{"compound": "AgCuZrSe3", "space_group": "P21/m", "method": "r2SCAN", "energy separation between the two highest valence bands [eV]": 0.28}
{"compound": "Ac3Ga5SnO14", "space_group": "P321", "method": "r2SCAN", "energy separation between the two highest valence bands [eV]": 0.00}